DFT results

[r²SCAN shifted to the HSE06 gap] LaRuF6 [Fm-3m]: optical absorption coefficient for vertical transitions at a wavelength of 589 nm = 0.00 per μm, ideal PCE at 0.5 μm absorber thickness (direct transitions only) = 0.0 %